DFT results

[r2SCAN meta-GGA] K6O9Se2 (space group P4_12_12, No. 92): ⟨V_Bader⟩(K) = 19.6 Å^3, ⟨V_Bader⟩(Se) = 8.2 Å^3, ⟨V_Bader⟩(O) = 17.0 Å^3
[r2SCAN+rVV10] potassium plutonium tin telluride K2PuSnTe4 (space group P2/m, No. 10): ⟨V_Bader⟩(K) = 22.7 Å^3, ⟨V_Bader⟩(Pu) = 23.2 Å^3, ⟨V_Bader⟩(Sn) = 24.2 Å^3, ⟨V_Bader⟩(Te) = 48.5 Å^3
[r2SCAN meta-GGA] La3RhGa intermetallic (space group C2/m, No. 12): ⟨V_Bader⟩(La) = 27.1 Å^3, ⟨V_Bader⟩(Rh) = 28.4 Å^3, ⟨V_Bader⟩(Ga) = 31.8 Å^3
[r2SCAN meta-GGA] Ir2Zn2Ga intermetallic (space group P4/mbm, No. 127): ⟨V_Bader⟩(Ir) = 19.7 Å^3, ⟨V_Bader⟩(Zn) = 12.0 Å^3, ⟨V_Bader⟩(Ga) = 12.9 Å^3
[r2SCAN meta-GGA] calcium gold silicide CaAu2Si2 (space group P4/nmm, No. 129): ⟨V_Bader⟩(Ca) = 13.7 Å^3, ⟨V_Bader⟩(Au) = 24.8 Å^3, ⟨V_Bader⟩(Si) = 15.8 Å^3
[r2SCAN meta-GGA] V6W5Ru intermetallic (space group Immm, No. 71): ⟨V_Bader⟩(V) = 10.0 Å^3, ⟨V_Bader⟩(W) = 18.5 Å^3, ⟨V_Bader⟩(Ru) = 18.6 Å^3
[r2SCAN meta-GGA] Y2NiAuAl4 intermetallic (space group Amm2, No. 38): ⟨V_Bader⟩(Y) = 16.0 Å^3, ⟨V_Bader⟩(Ni) = 25.7 Å^3, ⟨V_Bader⟩(Au) = 34.5 Å^3, ⟨V_Bader⟩(Al) = 14.2 Å^3
[r2SCAN meta-GGA] calcium magnesium iron hydride Ca4Mg4Fe3H22 (space group P-43m, No. 215): ⟨V_Bader⟩(Ca) = 12.9 Å^3, ⟨V_Bader⟩(Mg) = 5.5 Å^3, ⟨V_Bader⟩(Fe) = 11.5 Å^3, ⟨V_Bader⟩(H) = 8.4 Å^3
[r2SCAN+rVV10] C30H30Fe2N6O11 (space group C2): ⟨V_Bader⟩(N) = 12.4 Å^3, ⟨V_Bader⟩(H) = 6.3 Å^3, ⟨V_Bader⟩(Fe) = 8.2 Å^3, ⟨V_Bader⟩(C) = 9.7 Å^3, ⟨V_Bader⟩(O) = 16.8 Å^3
[r2SCAN+rVV10] strontium lanthanum selenide Sr5LaSe6 (space group C2/m, No. 12): ⟨V_Bader⟩(Sr) = 19.5 Å^3, ⟨V_Bader⟩(La) = 23.3 Å^3, ⟨V_Bader⟩(Se) = 39.5 Å^3
[r2SCAN meta-GGA] GeP2Sc6Te3 (space group C2/m, No. 12): ⟨V_Bader⟩(Sc) = 11.6 Å^3, ⟨V_Bader⟩(Ge) = 31.3 Å^3, ⟨V_Bader⟩(P) = 29.3 Å^3, ⟨V_Bader⟩(Te) = 36.4 Å^3
[r2SCAN+U] manganese protactinium oxide Mn3PaO6 (space group P1, No. 1): ⟨V_Bader⟩(Mn) = 9.6 Å^3, ⟨V_Bader⟩(Pa) = 15.9 Å^3, ⟨V_Bader⟩(O) = 13.2 Å^3
[r2SCAN meta-GGA] rubidium sodium magnesium fluoride Rb4NaMg3F12 (space group Im-3m, No. 229): ⟨V_Bader⟩(Rb) = 22.2 Å^3, ⟨V_Bader⟩(Na) = 7.4 Å^3, ⟨V_Bader⟩(Mg) = 4.6 Å^3, ⟨V_Bader⟩(F) = 14.6 Å^3
[r2SCAN meta-GGA] GdRuO4 (space group C2/c): ⟨V_Bader⟩(Gd) = 14.0 Å^3, ⟨V_Bader⟩(Ru) = 10.3 Å^3, ⟨V_Bader⟩(O) = 12.3 Å^3
[r2SCAN+U+rVV10] C22H34CoN2O20Zn (space group P-1): ⟨V_Bader⟩(N) = 10.3 Å^3, ⟨V_Bader⟩(H) = 3.5 Å^3, ⟨V_Bader⟩(Zn) = 8.7 Å^3, ⟨V_Bader⟩(Co) = 10.6 Å^3, ⟨V_Bader⟩(C) = 8.1 Å^3, ⟨V_Bader⟩(O) = 16.9 Å^3
[r2SCAN meta-GGA] La2PtCuAu intermetallic (space group P2_1/m, No. 11): ⟨V_Bader⟩(La) = 22.9 Å^3, ⟨V_Bader⟩(Pt) = 26.0 Å^3, ⟨V_Bader⟩(Cu) = 16.3 Å^3, ⟨V_Bader⟩(Au) = 30.7 Å^3
[r2SCAN meta-GGA] Ca6PdAg2 intermetallic (space group Immm, No. 71): ⟨V_Bader⟩(Ca) = 20.1 Å^3, ⟨V_Bader⟩(Pd) = 55.5 Å^3, ⟨V_Bader⟩(Ag) = 46.8 Å^3
[r2SCAN meta-GGA] L21 CuRh2Sn: ⟨V_Bader⟩(Rh) = 16.4 Å^3, ⟨V_Bader⟩(Cu) = 11.1 Å^3, ⟨V_Bader⟩(Sn) = 14.4 Å^3
[r2SCAN meta-GGA] CsRe(CN)3 (space group Fm-3m): ⟨V_Bader⟩(Cs) = 39.7 Å^3, ⟨V_Bader⟩(Re) = 12.6 Å^3, ⟨V_Bader⟩(C) = 11.8 Å^3, ⟨V_Bader⟩(N) = 18.0 Å^3
[r2SCAN meta-GGA] Ca4RhZn3 intermetallic (space group Pmm2, No. 25): ⟨V_Bader⟩(Ca) = 16.4 Å^3, ⟨V_Bader⟩(Rh) = 36.2 Å^3, ⟨V_Bader⟩(Zn) = 33.0 Å^3
[r2SCAN+rVV10] BrCs2I5Pb2 (space group Amm2, No. 38): ⟨V_Bader⟩(Cs) = 43.2 Å^3, ⟨V_Bader⟩(Pb) = 25.9 Å^3, ⟨V_Bader⟩(I) = 54.4 Å^3, ⟨V_Bader⟩(Br) = 42.0 Å^3
[r2SCAN+rVV10] AsCdCl6K (space group P312, No. 149): ⟨V_Bader⟩(K) = 21.6 Å^3, ⟨V_Bader⟩(Cd) = 15.8 Å^3, ⟨V_Bader⟩(As) = 14.1 Å^3, ⟨V_Bader⟩(Cl) = 32.8 Å^3
[r2SCAN+rVV10] C28H22Cl2N4O8Re2 (space group P-1, No. 2): ⟨V_Bader⟩(N) = 12.1 Å^3, ⟨V_Bader⟩(H) = 6.4 Å^3, ⟨V_Bader⟩(Re) = 13.9 Å^3, ⟨V_Bader⟩(C) = 10.0 Å^3, ⟨V_Bader⟩(O) = 18.4 Å^3, ⟨V_Bader⟩(Cl) = 33.4 Å^3
[r2SCAN+rVV10] C10H11N3O4 (space group P-1, No. 2): ⟨V_Bader⟩(C) = 8.2 Å^3, ⟨V_Bader⟩(H) = 4.8 Å^3, ⟨V_Bader⟩(O) = 17.3 Å^3, ⟨V_Bader⟩(N) = 12.9 Å^3
[r2SCAN+rVV10] C9H7Cl2NO (space group P-1, No. 2): ⟨V_Bader⟩(C) = 9.6 Å^3, ⟨V_Bader⟩(H) = 4.8 Å^3, ⟨V_Bader⟩(O) = 15.1 Å^3, ⟨V_Bader⟩(N) = 12.7 Å^3, ⟨V_Bader⟩(Cl) = 31.8 Å^3
[r2SCAN meta-GGA] barium calcium germanide BaCaGe4 (space group Immm, No. 71): ⟨V_Bader⟩(Ba) = 27.7 Å^3, ⟨V_Bader⟩(Ca) = 15.6 Å^3, ⟨V_Bader⟩(Ge) = 28.1 Å^3
[r2SCAN+rVV10] mercuric selenide (HgSe) (space group Pmmn, No. 59): ⟨V_Bader⟩(Hg) = 26.3 Å^3, ⟨V_Bader⟩(Se) = 29.5 Å^3
[r2SCAN+rVV10] lithium lead bromide Li2Pb3Br8 (space group C2/m, No. 12): ⟨V_Bader⟩(Li) = 4.0 Å^3, ⟨V_Bader⟩(Pb) = 25.2 Å^3, ⟨V_Bader⟩(Br) = 41.5 Å^3
[r2SCAN meta-GGA] titanium molybdenum antimonide Ti3Mo3Sb2 (space group R32, No. 155): ⟨V_Bader⟩(Ti) = 10.6 Å^3, ⟨V_Bader⟩(Mo) = 18.6 Å^3, ⟨V_Bader⟩(Sb) = 22.8 Å^3
[r2SCAN+U] sarcopside Fe3(PO4)2 (space group P21/c): ⟨V_Bader⟩(Fe) = 10.4 Å^3, ⟨V_Bader⟩(P) = 2.8 Å^3, ⟨V_Bader⟩(O) = 14.4 Å^3
[r2SCAN meta-GGA] Sc6MgRu5 intermetallic (space group Immm, No. 71): ⟨V_Bader⟩(Sc) = 10.7 Å^3, ⟨V_Bader⟩(Mg) = 7.2 Å^3, ⟨V_Bader⟩(Ru) = 26.6 Å^3
[r2SCAN meta-GGA] Sc2TiRu2 intermetallic (space group Cmmm, No. 65): ⟨V_Bader⟩(Sc) = 16.2 Å^3, ⟨V_Bader⟩(Ti) = 9.3 Å^3, ⟨V_Bader⟩(Ru) = 24.9 Å^3